Calculated properties

(1 1 2)-oriented Sc2CuSb4 surface (space group P-4m2)
functional: r²SCAN
surface energy per unit area: 0.68 J m-2

Mn5CrO8 (space group C2/m)
functional: r2SCAN+U
max. phonon frequency: 671 cm⁻¹
highest Γ-point LO phonon wavenumber: 671 cm⁻¹
arithmetic mean of the phonon frequencies: 361 cm⁻¹
Debye temperature ΘD based on the mean phonon frequency ⟨ω⟩: 693 K
widest gap in the phonon density of states: 0 cm⁻¹
zero-point vibrational energy: 67.2 meV per atom

Ca3Ag2Ge (space group P-3m1)
functional: r²SCAN
mean atoms-in-molecules (AIM) basin volume for Ca: 14.6 Å³
mean atoms-in-molecules (AIM) basin volume for Ag: 32.4 Å³
mean atoms-in-molecules (AIM) basin volume for Ge: 37.1 Å³

CaFe3O4 (space group R-3c)
functional: PBE+U
magnetic moment per atom: 0.00 Bohr magnetons per atom

Na2Ge2Se5 (space group Pna21)
functional: HSE
theoretical lowest direct bandgap: 2.43 eV
theoretical Eg^SOC: 2.35 eV

Ti2Ir5AlB2 (space group P4/mbm)
functional: r²SCAN
dNN(Ir–B): 2.18 Å
dNN(Ir–Al): 2.57 Å
dNN(Ti–B): 2.60 Å

VO (space group Pmmn)
functional: HSE
theoretical lowest direct bandgap: 3.60 eV
crystallographic density Dx: 5.64 g/cm³
energy above the lowest-energy combination of other phases: -39 meV per atom
experimental value: VO (rock-salt, Fm-3m): density 5.55 g/cm³ (298 K, highly defective lattice with vacancies, pyknometry)

LuRhAu2 (space group P4/mmm)
functional: GGA-PBEsol
heat of formation: -0.72 eV per atom

Sr2SbBr (space group P4/mmm)
functional: GGA-PBEsol
mean atomic volume: 34.5 Å3/atom

wurtzite beryllium oxide (space group P63mc), conduction-band electrons
functional: HSE06 + spin-orbit coupling
S (300 K, doping 1e+18 cm⁻³): -424 uV/K
S (300 K, doping 1e+19 cm⁻³): -232 uV/K
S (300 K, doping 1e+20 cm⁻³): -79 uV/K

YCo6Si6 (space group P6/mmm)
functional: r²SCAN
mean atoms-in-molecules (AIM) basin volume for Y: 12.5 Å³
mean atoms-in-molecules (AIM) basin volume for Co: 11.4 Å³
mean atoms-in-molecules (AIM) basin volume for Si: 12.7 Å³

Hf3NbN3 (space group R3m)
functional: SevenNet-0 (machine-learned potential)
heat of formation: -1.32 eV per atom

beta-silicon nitride, +0.5% biaxial strain parallel to (0001)
functional: r2SCAN+rVV10
theoretical Eg: 5.04 eV
experimental value: unstrained Si3N4 (amorphous): band gap 5.0 eV (approximate value)

NiIrTeO6 (space group P-31c)
functional: r2SCAN+U
bare plasma frequency ωpl: 1.26 eV
root mean square (RMS) electron velocity on the Fermi surface: 1.44 ×10⁵ m/s
ρ0λ product: 49.4 ×10⁻¹⁶ Ω m²
lowest plasma frequency ωp: 0.60 eV
maximum plasma frequency: 1.48 eV
ρ0λ along the best axis: 37.0 ×10⁻¹⁶ Ω m²

gamma-gallium selenide, substitutional iodine impurity at the selenium site (ISe), Wyckoff position 3a at (0, 0, 0.29), chemical potentials most favourable to the defect
functional: r2SCAN+rVV10 with HSE06 band edges
formation energy with the Fermi level at midgap: 1.43 eV

vanadium dioxide(B) (space group C2/m), (4 0 -1) surface plane
functional: r2SCAN+U
surface energy per unit area: 0.85 J m-2

LiTlBr4 (space group I-4)
functional: HSE
theoretical lowest direct bandgap: 2.83 eV
theoretical Eg^SOC: 2.68 eV
theoretical lowest direct energy gap with spin–orbit effects: 2.68 eV

NbV2B (space group Cmcm)
functional: r²SCAN
ρλ along the worst axis: 23.0 ×10⁻¹⁶ Ω m²

TiMo3Se8 (space group Pmm2), substitutional antimony impurity at the selenium site (SbSe) (site 3 of 4), sublattice concentration 1/16
functional: rMS-RPBEl
remark: doubtful: it includes the strain energy of another functional's geometry
energy of substitution: 1.85 eV

Ba2IClF2 (space group P4mm)
functional: r2SCAN+rVV10 shifted to the HSE06 gap
direct absorption onset at α = 1 μm⁻¹: 5.69 eV
theoretical excess of the optical onset over the energy gap: 0.08 eV
direct absorption onset at α = 10 μm⁻¹: 6.57 eV
direct-transition absorption coefficient α(589 nm): 0.00 per μm
ideal solar cell efficiency η (thickness L = 0.5 μm, direct absorption): 0.0 %

Mg6CdAl (space group P4/mmm)
functional: r²SCAN
crystallographic density Dx: 2.821 g/cm³
⟨dNN⟩: 3.070 Å
unit-cell edge length a: 4.364 Å
c lattice constant: 8.817 Å
mean bond length between the Cd site and its 12 nearest neighbours: 3.121 Å

LiFeBr4 (space group I-4), constrained to the LiFeCl4 lattice
functional: HISS
remark: doubtful: it relaxed to a cell whose proportions differ from the given one's by over 8%
lowest Γ-point phonon frequency excluding acoustic modes (imaginary reported as negative): 42.43 cm⁻¹

Na3UPu2S6 (space group C2/m)
functional: r²SCAN
E_above_hull: 0.0 meV per atom
cohesive energy per atom: 4.63 eV per atom
crystallographic density Dx: 5.71 g/cm³

PdCoNi2B4 (space group Pm)
functional: PET-OMat-S (machine-learned potential)
lowest Γ-point phonon frequency excluding acoustic modes (imaginary reported as negative): 147.1 cm⁻¹